Compound & Symmetry & Case & Theory & Remark & Surface energy σ [J/m^2] \\
\hline
Cu$_{4}$CdZnGe$_{2}$O$_{8}$ & P1 & (1$\bar{1}$0) surface plane & r2SCAN & may be polar & 0.59 \\
Co$_{3}$ZnGa$_{2}$ & P4/mmm & (110) surface plane, outermost layer Co$_{3}$ZnGa$_{2}$, subsurface Co$_{3}$ZnGa$_{2}$ & r2SCAN & - & 1.65 \\
Cs$_{2}$SnTe$_{4}$ & C2 & (010) surface plane & r2SCAN+rVV10 & may be polar & 0.32 \\
Zr$_{2}$Ru$_{5}$Ga$_{2}$ & Cmcm & (100) surface plane & r2SCAN & - & 2.04 \\
Cs2SnZn2Te4 & C2/m & (010) surface, 9.0 Å film & PBEsol & - & 0.26 \\
Sb$_{2}$AsTe & R$\bar{3}$m & (11$\bar{2}$3) surface plane & r2SCAN+rVV10 & - & 0.34 \\
Be$_{2}$Ru & P6$_{3}$/mmc & (10$\bar{1}$0) surface plane, slab thickness = 11.2 Å & PBEsol & - & 3.20 \\
Sc$_{4}$TiN$_{4}$ & R$\bar{3}$m & (10$\bar{1}$7) surface plane & r2SCAN & - & 1.42 \\